Simulation summary

r2SCAN+rVV10 predicts that CdZnTeSe (space group No. 9) has a per-atom electron population of the occupied Te(5p) states of 5.1, a centre of gravity of the occupied Te 5p states with respect to the top of the valence band of -2.04 eV, a per-atom electron population of the occupied Se(4p) states of 5.2 and a centre of gravity of the occupied Se 4p states with respect to the top of the valence band of -2.61 eV.
r²SCAN predicts that fluorite-type CuAl2 (space group No. 225) has a per-atom electron population of the occupied Cu(3d) states of 9.7, a barycentre of the filled part of the Cu 3d band referenced to the Fermi energy of -4.28 eV, a per-atom electron population of the occupied Al(3p) states of 2.3 and a barycentre of the filled part of the Al 3p band referenced to the Fermi energy of -3.55 eV.